Simulation summary

Bi2MgRuO6 in P21/c; r²SCAN shifted to the HSE06 gap; calculated optical absorption onset relative to E_g 0.10 eV; direct-transition absorption onset at α = 10 × 10⁴ cm⁻¹ 2.31 eV; direct absorption coefficient at 589 nm 0.00 per μm; ideal solar cell efficiency for a 0.5 μm thick absorber with direct absorption only 17.1 %
tetragonal LaIrAl₅ in P4/mmm; r²SCAN; product of resistivity and electron mean free path along the least favourable axis 45.9 ×10⁻¹⁶ Ω m²
YScGe2 in Pmc21; PET-OMAD-S (machine-learned potential); softest optical mode frequency at q = 0 (negative if unstable) 91.68 1/cm
cubic Zn₂S in Pa3̄, (1 1 1) surface plane; r²SCAN; surface formation energy 0.13 J m⁻²
trigonal KIn₃O₂F₆ in P3̄m1; r²SCAN shifted to the HSE06 gap; refractive index in the long-wavelength limit 1.50; clamped-ion dielectric permittivity ε(∞) 2.25; refractive index at a wavelength of 589 nm 1.51; long-wavelength birefringence 0.060; birefringence value (Δn) at λ = 589 nm 0.063; V_d 51
monoclinic RhAu₂Zn₈ in C2/m; r²SCAN; bare conduction-electron plasma energy E_p 6.84 eV; lowest unscreened intraband plasma energy over electric-field directions 6.01 eV; energy of the lowest-lying plasmon 12.71 eV; plasmonic quality factor −ε_1/ε_2 at 633 nm 1.0; total solar absorptance of an opaque surface 25 %; VLT (10 nm film) 30 %
triclinic Ca₁₂IrV₇O₃₂ in P1; HSE06; calculated band gap 2.78 eV
hexagonal YPt₆B₂ in P6/mmm; r²SCAN; optical reflectivity R at 450 nm 58 %; optical reflectivity R at 550 nm 54 %; optical reflectivity R at 633 nm 50 %; optical reflectivity R at 650 nm 51 %
La2MgAu4Ge3 in P-4m2; r²SCAN; EFG tensor eigenvalue V_zz for La -6.25 ×10²¹ V/m²; asymmetry parameter of the electric field gradient at La 0.96; magnitude of C_Q(La) 31.1 MHz; highest pure quadrupole resonance frequency of lanthanum 6.01 MHz; EFG tensor eigenvalue V_zz for Mg -0.83 ×10²¹ V/m²; asymmetry parameter of the electric field gradient at Mg 0.00
cubic Tl₄SrZn₃F₁₂ in Im3̄m; r²SCAN; splitting of the top two valence bands 0.00 eV
ZnGa2Te3Se in P1; HSE06 with spin–orbit coupling; σ/τ at zero doping and T = 900 K 0.00022 ×10¹⁸ per Ω m s
CsNiRuCl6 in P312; r²SCAN+U+rVV10; E_hull 58 meV/atom; ρ 3.26 g/cm3
triclinic Sc₂V₂O₇ in P1̄; r²SCAN+U; mean vibrational wavenumber of the Sc sublattice 269 1/cm; mean vibrational wavenumber of the V sublattice 344 1/cm; mean vibrational wavenumber of the O sublattice 419 1/cm
orthorhombic Mg₆ZnSn in Amm2; r²SCAN; Fermi-level DOS including spin-orbit effects 0.36 per eV per atom
Pnma GeSe(100) on P42/mnm TiO2(100); r²SCAN+rVV10; work of separation W_sep 0.272 J m⁻²; d_min (film–substrate) 2.83 Å; interface dipole barrier -0.386 eV
cubic Ni₂₀Zn₃B₆ in Fm3̄m; r²SCAN; L* (CIELAB colour) 81; a* value 0.00; CIELAB b* 13; C* 13
orthorhombic Mg₂SnO₄ in Pbam; PBEsol; softest optical mode frequency at q = 0 (negative if unstable) 110.3 1/cm; mean phonon thermal conductivity κ_ph at a temperature of 300 K 9.333 W/m·K; isotopically pure lattice thermal conductivity κ_pure at 300 K, averaged over x, y and z 9.494 W/m·K
rhombohedral Sb₂SeBr in R3̄m; r²SCAN+rVV10; ⟨q_Bader⟩(Sb) 0.58 e; ⟨q_Bader⟩(Se) -0.63 e; ⟨q_Bader⟩(Br) -0.53 e
monoclinic CaFeO₂Cl in C2/m; r²SCAN+U; E_hull 0.0 meV/atom; ρ 3.33 g/cm3
orthorhombic Ga₆AlN₃As₄ in Imm2, sheared by +3.38% between the [010] and [001] axes; r²SCAN (remark: doubtful: the gap is so narrow that the bands may be crossed or inverted); calculated lowest direct bandgap 0.042 eV
tetragonal ordered BeGe₀.₅Si₀.₅P₂ in I4̄, carbon replacing phosphorus; HSE06; (0/-) acceptor level above the valence band 0.06 eV; (0/-) acceptor level below the conduction band 1.52 eV
cubic Cs₄PbNp₃O₁₂ in Im3̄m; r²SCAN+U; average Bader volume per Cs atom 28.8 Å3; average Bader volume per Pb atom 20.7 Å3; average Bader volume per Np atom 14.3 Å3; average Bader volume per O atom 14.1 Å3
monoclinic RbTl₃U₂S₆ in C2/m; HSE06; calculated band gap 1.93 eV
BaAg2In in R-3m; r²SCAN; calculated band gap 0.00 eV